Crystal  Symmetry  Theory  Curie–Weiss temperature [K]
Fr2MnBr4  P21/m  r2SCAN+U+rVV10  -2.3
triclinic RhGeF₆  P1̄, triclinic  r2SCAN meta-GGA  1.2
monoclinic Cs₂AgVCl₆  C2/m, monoclinic  r2SCAN+U+rVV10  -1.5
AuCr3O8  C2/m  r2SCAN+U  -16
monoclinic Li₂Co₃MnO₈  C2/m, monoclinic  r2SCAN+U  -17
trigonal KMnAsCl₆  P312, trigonal  r2SCAN+U+rVV10  -2.4
monoclinic KMnSbSe₃  P2₁/m, monoclinic  r2SCAN meta-GGA  -1040
tetragonal V₄CrFe  P4/mmm, tetragonal  r2SCAN meta-GGA  -2140
cubic Co₃MnS₄  P4̄3m, cubic  r2SCAN meta-GGA  -1250
orthorhombic CaMg₂TcN₄  Pmn2₁, orthorhombic  r2SCAN meta-GGA  27
triclinic SrAgF₆  P1̄, triclinic  r2SCAN meta-GGA  -32
monoclinic CoV₂S₄  C2/m, monoclinic  r2SCAN meta-GGA  -322